r2SCAN+rVV10 with HSE06 band edges run on 1L WSSe (S side down) in contact with VS2 (remark: this method failed a lab check: a barrier's change between two contacts, against spectra) finished: Schottky barrier to the conduction band = 1.42 eV, Schottky barrier to the valence band = 0.507 eV
r2SCAN with HSE06 band edges run on Ni3Si on top of Si (001), with interfacial Ca (remark: this method failed its lab check) finished: Schottky barrier to the conduction band = 0.33 eV, Schottky barrier to the valence band = 0.79 eV
r2SCAN with HSE06 band edges run on CoSi2 on AlGaAs2(110) (remark: this method failed a lab check: a barrier's change between two contacts on one III–V crystal; this method failed a lab check: a barrier's change between two nitrides or other such compounds on Si or Ge) finished: Schottky barrier to the conduction band = 0.93 eV, Schottky barrier to the valence band = 0.81 eV
r2SCAN with HSE06 band edges run on Hf2Ga on β-Ga2O3(100) (remark: this method failed its lab check) finished: Schottky barrier to the conduction band = 0.03 eV, Schottky barrier to the valence band = 4.16 eV
r2SCAN+rVV10 with HSE06 band edges run on wurtzite-type AlN (10−10) covered by Sn (100) finished: Schottky barrier to the conduction band = 2.58 eV
r2SCAN+rVV10 with HSE06 band edges run on Fm-3m InTe(100) on I4/mmm SnF4(001) (remark: this method failed a lab check: a barrier's change between two metals on one substrate) finished: Schottky barrier to the conduction band = 0.507 eV, Schottky barrier to the valence band = 5.04 eV
r2SCAN+rVV10 with HSE06 band edges run on Rh(001) on SiO2(001) (α-cristobalite structure) finished: Schottky barrier to the conduction band = 3.81 eV
r2SCAN with HSE06 band edges run on Yb3Ge5 on top of c-BN (001) (remark: this method failed its lab check) finished: Schottky barrier to the conduction band = 3.37 eV, Schottky barrier to the valence band = 2.41 eV
r2SCAN+rVV10 with HSE06 band edges run on rock salt-type BaO (110) covered by Pt (001) finished: Schottky barrier to the conduction band = 1.25 eV
r2SCAN with HSE06 band edges run on Ni2Si on top of InGaAs2 (110) (remark: this method failed a lab check: a barrier's change between two contacts on one III–V crystal; this method failed a lab check: a barrier's change between two nitrides or other such compounds on Si or Ge) finished: Schottky barrier to the conduction band = -0.07 eV, Schottky barrier to the valence band = 0.59 eV
r2SCAN+rVV10 with HSE06 band edges run on Fm-3m YB12 (100) on top of I-42d CuBSe2 (101) (remark: this method failed a lab check: a barrier's change between two metals on one substrate) finished: Schottky barrier to the conduction band = 1.76 eV, Schottky barrier to the valence band = 0.58 eV
r2SCAN with HSE06 band edges run on PdCu on top of AlN (0001) (remark: this method failed its lab check) finished: Schottky barrier to the conduction band = 2.29 eV, Schottky barrier to the valence band = 3.32 eV
r2SCAN+rVV10 with HSE06 band edges run on P4/mbm Mo3B2 (201) on top of Fddd Ag2SeO4 (011) (remark: this method failed a lab check: a barrier's change between two metals on one substrate) finished: Schottky barrier to the conduction band = 0.117 eV, Schottky barrier to the valence band = 1.92 eV
r2SCAN+rVV10 with HSE06 band edges run on P-3m1 Ta2C (0001) on top of P-3m1 SnS2 (0001) (remark: this method failed a lab check: a barrier's change between two metals on one substrate) finished: Schottky barrier to the conduction band = 0.952 eV, Schottky barrier to the valence band = 1.33 eV
r2SCAN+rVV10 with HSE06 band edges run on Ir(001) on La2O3(0001) (A-type sesquioxide structure) finished: Schottky barrier to the conduction band = 2.72 eV
r2SCAN+rVV10 with HSE06 band edges run on P63/mmc PtSb(10-10) on P43212 Cu2S(100) (remark: this method failed a lab check: a barrier's change between two metals on one substrate) finished: Schottky barrier to the conduction band = 0.612 eV, Schottky barrier to the valence band = 0.705 eV
r2SCAN+rVV10 with HSE06 band edges run on Ta(110) on CaZrO3(001) (orthorhombic perovskite structure) finished: Schottky barrier to the conduction band = 1.45 eV
r2SCAN+rVV10 with HSE06 band edges run on HfO2 (100) (polar orthorhombic hafnia type) covered by Ni (001) finished: Schottky barrier to the conduction band = 2.07 eV [measured: Ni on HfO2: Schottky barrier for electrons 3.4 eV (ALD film on (100) Si, internal photoemission)]
r2SCAN with HSE06 band edges run on ErSi on top of Si (110), with interfacial Pt (remark: this method failed its lab check; 4f levels left out) finished: Schottky barrier to the conduction band = 0.61 eV, Schottky barrier to the valence band = 0.51 eV
r2SCAN with HSE06 band edges run on AgZn on c-BN(001) (remark: this method failed its lab check) finished: Schottky barrier to the conduction band = 2.58 eV, Schottky barrier to the valence band = 3.20 eV
r2SCAN with HSE06 band edges run on VB on top of CdS (0001) (remark: this method failed its lab check) finished: Schottky barrier to the conduction band = -0.31 eV, Schottky barrier to the valence band = 2.47 eV
r2SCAN with HSE06 band edges run on LaS on 6H-SiC(000-1) (remark: this method failed its lab check) finished: Schottky barrier to the conduction band = 1.99 eV, Schottky barrier to the valence band = 0.91 eV
r2SCAN+rVV10 with HSE06 band edges run on C2/m Nb2Se (001) on top of Ibam Ba2ZnSb2 (010) (remark: this method failed a lab check: a barrier's change between two metals on one substrate) finished: Schottky barrier to the conduction band = 0.404 eV, Schottky barrier to the valence band = 0.211 eV
r2SCAN+rVV10 with HSE06 band edges run on Pm-3m HoMg (100) on top of P-421m AgYTe2 (100) (remark: this method failed a lab check: a barrier's change between two metals on one substrate; 4f levels left out) finished: Schottky barrier to the conduction band = 0.281 eV, Schottky barrier to the valence band = 1.16 eV
r2SCAN with hybrid band edges run on amorphous GeMgO3 on top of 4H-SiC (remark: a learned potential made the glass; this method failed a lab check: barrier for electrons) finished: conduction band offset (GeMgO3 minus 4H-SiC) = -0.152 eV
r2SCAN+rVV10 with HSE06 band edges run on Fd-3m NdPt2(100) on F-43m CdS(100) (remark: this method failed a lab check: a barrier's change between two metals on one substrate; 4f levels left out) finished: Schottky barrier to the conduction band = -0.150 eV, Schottky barrier to the valence band = 2.26 eV
r2SCAN with HSE06 band edges run on Re on top of AlAs (001) (remark: this method failed a lab check: a barrier's change between two contacts on one III–V crystal; this method failed a lab check: a barrier's change between two nitrides or other such compounds on Si or Ge) finished: Schottky barrier to the conduction band = 1.07 eV, Schottky barrier to the valence band = 0.919 eV
r2SCAN+rVV10 with HSE06 band edges run on P63/mmc C (0001) on top of Fm-3m ZrO2 (111) (remark: this method failed a lab check: a barrier's change between two metals on one substrate) finished: Schottky barrier to the conduction band = 1.42 eV, Schottky barrier to the valence band = 3.57 eV
r2SCAN+rVV10 with HSE06 band edges run on P6/mmm ZrB2 (10-11) on top of Pnma BaCl2 (001) (remark: this method failed a lab check: a barrier's change between two metals on one substrate) finished: Schottky barrier to the conduction band = 1.43 eV, Schottky barrier to the valence band = 4.82 eV
r2SCAN with HSE06 band edges run on Y3Ge5 on top of ZnSe (001) (remark: this method failed a lab check: a barrier's change between two contacts on one III–V crystal; this method failed a lab check: a barrier's change between two nitrides or other such compounds on Si or Ge) finished: Schottky barrier to the conduction band = 1.09 eV, Schottky barrier to the valence band = 1.21 eV
r2SCAN+rVV10 with HSE06 band edges run on Pm-3m NdHg(100) on Pnma MoO3(100) (remark: this method failed a lab check: a barrier's change between two metals on one substrate; 4f levels left out) finished: Schottky barrier to the conduction band = 0.07 eV, Schottky barrier to the valence band = 3.13 eV
r2SCAN with HSE06 band edges run on TiCu on top of SiGe (110) (remark: this method failed its lab check) finished: Schottky barrier to the conduction band = 0.45 eV, Schottky barrier to the valence band = 0.59 eV